Computed values

La<sub>2</sub>HgPdO<sub>6</sub> [P2<sub>1</sub>/c] | r²SCAN | total spin moment: 0.00 μB per formula unit